DFT results

[DFT-LDA] ilmenite-type sodium manganese trichloride (remark: other calculations of this phase find no net moment): total spin moment = 5.0 μB per formula unit
[r²SCAN+rVV10] InAl₃Sb₄ [Pmn2₁]: total spin moment = 0.00 μB per formula unit
[r2SCAN meta-GGA] Rb3Cu2MgCl9 [P-3m1]: total spin moment = 0.00 μB per formula unit
[r2SCAN meta-GGA] lithium gadolinium borate (Li₆Gd(BO₃)₃) [P2₁/c]: total spin moment = 0.00 μB per formula unit
[r2SCAN meta-GGA] Ni2Pt3Ag2 [I4/mmm] (remark: the magnetic order is undecided): total spin moment = 0.00 μB per formula unit
[r²SCAN+D4] C2NS5Cl [P1]: total spin moment = 0.00 μB per formula unit
[r2SCAN meta-GGA] MgScGaTiO₆ [R3]: total spin moment = 0.00 μB per formula unit
[r²SCAN+U] MgFe₂O₃ [C2]: total spin moment = 0.00 μB per formula unit
[r²SCAN+U] PbFeO₃ [P4mm]: total spin moment = 0.57 μB per formula unit
[r2SCAN meta-GGA] potassium cyanide (KCN) [Imm2]: total spin moment = 0.00 μB per formula unit
[HSEsol] orthorhombic Cu₈GeS₆: total spin moment = 0.00 μB per formula unit
[r²SCAN+SOC] plutonium sesquioxide (Pu₂O₃) [P3̄m1] (remark: other calculations of this phase find no net moment): total spin moment = 9.69 μB per formula unit
[DFT (PBEsol)] Ti₃PdPt₂In₃ [P6̄] (remark: another spin order may be lower): total spin moment = 1.05 μB per formula unit
[r²SCAN+U] LiFeF₄ [Cmc2₁]: total spin moment = 0.00 μB per formula unit
[optPBE-vdW] Rb₂BaIrO₄ [P4̄m2]: total spin moment = 0.00 μB per formula unit
[r²SCAN+rVV10] CuGaI2 [I4/mcm]: total spin moment = 0.00 μB per formula unit
[DFT (PBE)] yttrium hexaboride (YB₆) [Pm3̄m]: total spin moment = 0.00 μB per formula unit
[r2SCAN meta-GGA] LaCu₃O₄ [Pm3̄n]: total spin moment = 0.00 μB per formula unit
[r²SCAN+rVV10] Pd₈AuBi [P4/m]: total spin moment = 0.00 μB per formula unit
[r2SCAN meta-GGA] FeNiSi [Pnma]: total spin moment = 0.00 μB per formula unit
[HSE06 hybrid DFT] EuCuScTe₃ [Cmcm]: total spin moment = 7.00 μB per formula unit
[LAK] Mg₄VN₄ [P4̄3m] (remark: another spin order may be lower): total spin moment = 1.00 μB per formula unit
[r2SCAN meta-GGA] SrCu2Al3 [P6/mmm]: total spin moment = 0.00 μB per formula unit
[LDA (VWN)] Co₃Al₂ [P4/mmm] (remark: another spin order may be lower): total spin moment = 1.89 μB per formula unit